1. amorphous P0.6Ti0.4O2.3 on a 4H-SiC substrate: r2SCAN (remark: a learned potential made the glass) insulator density 2.350 g/cm³, optical dielectric constant of the insulator 2.706
2. amorphous Mg0.6Al0.4O1.2 on a 1L-MoS2 substrate: r2SCAN (remark: a learned potential made the glass; this method failed its lab check) insulator density 2.823 g/cm³, optical dielectric constant of the insulator 2.707
3. amorphous Si0.8Ca0.2O1.31N0.33 on a GaN substrate: r2SCAN (remark: a learned potential made the glass) insulator density 2.523 g/cm³, optical dielectric constant of the insulator 2.580
4. amorphous Ta0.9Si0.1O2.45 on an InGaAs2 substrate: r2SCAN (remark: a learned potential made the glass; this method failed its lab check) insulator density 6.318 g/cm³, optical dielectric constant of the insulator 3.670
5. amorphous Si0.8Mg0.2O1.8 on an InGaP2 substrate: r2SCAN (remark: a learned potential made the glass; this method failed its lab check) insulator density 2.245 g/cm³, optical dielectric constant of the insulator 2.160
6. amorphous Si0.6Y0.4O1.1N0.47 on 4H-SiC: r2SCAN (remark: a learned potential made the glass) insulator density 3.66 g/cm³, optical dielectric constant of the insulator 3.36
7. amorphous In0.6Al0.4O1.5 on a GaN substrate: r2SCAN (remark: a learned potential made the glass) insulator density 5.283 g/cm³, optical dielectric constant of the insulator 3.592
8. amorphous La0.8Ti0.2O1.6 on a 4H-SiC substrate: r2SCAN (remark: a learned potential made the glass) insulator density 5.736 g/cm³, optical dielectric constant of the insulator 4.230
9. amorphous B0.6Hf0.4O1.7 on a 1L-MoTe2 substrate: r2SCAN (remark: a learned potential made the glass; this method failed its lab check) insulator density 4.866 g/cm³, optical dielectric constant of the insulator 2.815
10. amorphous Ta0.9Si0.1O2.45 on a Si substrate: r2SCAN (remark: a learned potential made the glass; this method failed its lab check) insulator density 6.318 g/cm³, optical dielectric constant of the insulator 3.670